Ba<sub>4</sub>RhP (C2/m), +1.6% biaxial strain in the (001) plane by MACE-MPA-0 (machine-learned potential) -> energy relative to the unstrained cell 1.435 meV/atom, mean in-plane stress, positive in tension 0.306 GPa
CdBr<sub>2</sub>, two-dimensional crystal, -1% uniaxial strain in its plane, at right angles to a shortest lattice vector by MACE-MPA-0+D3(BJ) (machine-learned potential) -> energy relative to the unstrained cell 0.318 meV/atom, uniaxial stress, positive in tension -0.220 N/m